First-principles data

| formula | space group | theory | result |
|---|---|---|---|
| Ag3Ti2Hf | P4/mmm | DFT-r2SCAN | unit cell volume 105.5 Å³; number of atoms in the cell 6 |
| PtCu3Te2I3 | P-3m1 | r2SCAN+rVV10 | unit cell volume 485.8 Å³; number of formula units Z 2; volume per atom 26.99 Å³ |
| Mo2WVSi8 | Cmm2 | DFT-r2SCAN | unit cell volume 316.6 Å³; number of atoms in the cell 24 |
| PtNiSi2 | P21/m | DFT (LDA) | unit cell volume (Z = 2) 105.3 Å³; volume per atom 13.17 Å³ |
| Eu2H2S | P-3m1 | DFT-r2SCAN | unit cell volume 94.65 Å³; number of atoms in the cell 5 |
| Zr3Si3N8 | Pm | PET-OMat-S (machine-learned potential) | unit cell volume 193.5 Å³; number of formula units Z 1 |
| VTaP2 | P-3m1 | r2SCAN-L | unit cell volume (4 atoms) 58.78 Å³; volume per atom 14.70 Å³ |
| rock-salt TaC | Fm-3m | revPBE | unit cell volume (Z = 4) 90.48 Å³ |
| CsCl-type RhZr | - | SevenNet-0 (machine-learned potential) | unit cell volume 36.12 Å³; number of atoms in the cell 2; volume per atom 18.06 Å³ |
| BaPt2Zn2 | I4/mmm | DFT-r2SCAN | unit cell volume (10 atoms) 208.9 Å³ |
| Rb2SI4 | I4/mmm | DFT-PBEsol | unit cell volume 618.9 Å³; number of formula units Z 2 |
| Pd6Pt2ZnCd3 | I4mm | HSEsol | unit cell volume (24 atoms) 367.1 Å³ |